Calculated properties

crystal	space group	method	result
TaHfSi4	P21/m, no. 11	PET-MAD-S 1.6 (machine-learned potential)	cell volume V (12 atoms) 183.9 Å³
Al2Th	P63/mmc, no. 194	r2SCAN	cell volume V 258.6 Å³; number of atoms in the cell 12; volume per atom 21.55 Å³
Pb2Y2O7	Fd-3m, no. 227	PBE	cell volume V 1266 Å³; number of atoms in the cell 88
Ga4Zn4La3	Immm, no. 71	r2SCAN	cell volume V (22 atoms) 480.5 Å³
Ba2ZrTe4	I4/mmm	PET-OMat-S (machine-learned potential)	cell volume V (Z = 2) 553.0 Å³
Al2ZnS4	R3m, no. 160	revPBE+D3(BJ)	cell volume V (hexagonal axes, 42 atoms) 790.5 Å³
NaSiBO4	I-4, no. 82	r2SCAN	cell volume V (14 atoms) 149.9 Å³; volume per atom 10.71 Å³
Mo2ZrO8	Pmn21, no. 31	PBEsol	cell volume V (22 atoms) 396.2 Å³
Ni3Mo	P63/mmc, no. 194	PBEsol	cell volume V (8 atoms) 91.76 Å³; volume per atom 11.47 Å³
Hg2CdS3	Cc, no. 9	PBEsol+D3(BJ)	cell volume V (24 atoms) 590.6 Å³
COTe	R3m	r2SCAN+D3(BJ)	cell volume V (hexagonal axes) 247.1 Å³; number of formula units Z 3; volume per atom 27.46 Å³
Au2SbSe	R-3m, no. 166	HSE06	cell volume V (hexagonal axes, Z = 3) 259.4 Å³; volume per atom 21.62 Å³
FeLa3Sb6	C2, no. 5	r2SCAN	cell volume V (40 atoms) 1183 Å³
SiO2	P6222	LDA	cell volume V (Z = 3) 123.6 Å³
Nb2PtS6	C2/m, no. 12	rev-vdW-DF2	cell volume V (Z = 2) 347.2 Å³
CaCN2	R-3m	r2SCAN+rVV10	cell volume V (hexagonal axes) 171.4 Å³; number of atoms in the cell 12